formula; space group; theory; result
rhombohedral TeSe2; R-3m, no. 166; HSE06+D3; "unit-cell volume (hexagonal axes) 256.0 Å³; number of atoms in the cell 9; volume per atom 28.44 Å³"
monoclinic Ba3Sr2Ti5O15; C2/m, no. 12; PBEsol; "unit-cell volume 611.0 Å³; number of formula units Z 2; volume per atom 12.22 Å³"
rhombohedral Tl6TeO12; R-3, no. 148; r2SCAN; "unit-cell volume (hexagonal axes) 777.5 Å³; number of atoms in the cell 57"
tetragonal WZrS4; I-4, no. 82; PBE; "unit-cell volume 323.9 Å³; number of atoms in the cell 12"
rhombohedral Sn4Bi3; R-3m, no. 166; r²SCAN+rVV10; unit-cell volume (hexagonal axes, Z = 3) 645.3 Å³
rhombohedral Ga2NSb; R3m, no. 160; SevenNet-0 (machine-learned potential); "unit-cell volume (hexagonal axes) 452.6 Å³; number of formula units Z 6"
hexagonal ordered Ge0.5Si0.5C; P-6m2, no. 187; vdW-DF-cx; unit-cell volume (4 atoms) 60.12 Å³
hexagonal BaAgP; P-6m2, no. 187; HSE06; "unit-cell volume (Z = 1) 78.66 Å³; volume per atom 26.22 Å³"
orthorhombic Y12Co5Al; Immm, no. 71; r2SCAN; "unit-cell volume 887.8 Å³; number of atoms in the cell 36"
trigonal IrRh5Ni3; P31m, no. 157; r²SCAN+rVV10; unit-cell volume (9 atoms) 115.1 Å³
orthorhombic Hf3PdC; Cmcm, no. 63; r2SCAN; unit-cell volume (20 atoms) 340.0 Å³
monoclinic GaAl7As4Sb4; Cm, no. 8; PET-MAD-S 1.6 (machine-learned potential); "unit-cell volume 834.2 Å³; number of atoms in the cell 32; volume per atom 26.07 Å³"
RbVF3; Pm-3m; MS-PBEl; "unit-cell volume (5 atoms) 76.64 Å³; volume per atom 15.33 Å³"
monoclinic BaSnP2O8; C2/m, no. 12; PBEsol; unit-cell volume (24 atoms) 338.9 Å³
rhombohedral Sc4PtZnAlGa; R3m, no. 160; PBEsol; "unit-cell volume (hexagonal axes) 435.1 Å³; number of atoms in the cell 24; volume per atom 18.13 Å³"
cubic Zr3CdO; Pm-3m, no. 221; r2SCAN; "unit-cell volume 90.20 Å³; number of atoms in the cell 5"
orthorhombic PdCuSn2; Pnnm, no. 58; WC; "unit-cell volume (8 atoms) 154.8 Å³; volume per atom 19.34 Å³"
trigonal Ag2ClBr; P3m1, no. 156; PBE; "unit-cell volume 355.6 Å³; number of formula units Z 3"
monoclinic Cs3NaPt2(CN)8·3H2O; C2/c, no. 15; r²SCAN+rVV10; "unit-cell volume (Z = 4) 1941 Å³; volume per atom 15.65 Å³"
monoclinic La4TaAs2Te; P2/m, no. 10; HSE06; "unit-cell volume 244.8 Å³; number of formula units Z 1; volume per atom 30.60 Å³"
tetragonal ordered Hg0.75Zn0.25Se; I-42m, no. 121; PBEsol; unit-cell volume (16 atoms) 432.5 Å³
orthorhombic Mn4GeAs3; Pmm2, no. 25; r2SCAN; "unit-cell volume 136.4 Å³; number of atoms in the cell 8"
tetragonal Cu2Co3Ni3; P-4m2, no. 115; PBEsol; "unit-cell volume 85.04 Å³; number of atoms in the cell 8"
orthorhombic Ti2MoNi; Cmmm, no. 65; r2SCAN; unit-cell volume (Z = 2) 116.7 Å³
rhombohedral Mg2SSe; R-3m, no. 166; PBEsol+D3(BJ); "unit-cell volume (hexagonal axes) 221.1 Å³; number of formula units Z 3"
rock-salt CaO; Fm-3m; r²SCAN+rVV10; "unit-cell volume (Z = 4) 109.2 Å³; volume per atom 13.65 Å³"
cubic Mo3Pd25In4; Pm-3m, no. 221; r2SCAN; "unit-cell volume 491.5 Å³; number of atoms in the cell 32"
D022-type trinickel aluminide; -; PET-OMat-S (machine-learned potential); "unit-cell volume 90.22 Å³; number of formula units Z 2"
triclinic Gd3CuO6; P-1, no. 2; HSE06; "unit-cell volume 134.0 Å³; number of atoms in the cell 10"
rhombohedral NaNbWO6; R3, no. 146; r2SCAN; unit-cell volume (hexagonal axes, 27 atoms) 344.8 Å³
RhPt; R-3m; CHGNet 0.3.0 (machine-learned potential); unit-cell volume (hexagonal axes, 6 atoms) 89.92 Å³
tetragonal Nb2Ru4LiIn; P4/mmm, no. 123; PBEsol; "unit-cell volume 118.4 Å³; number of formula units Z 1"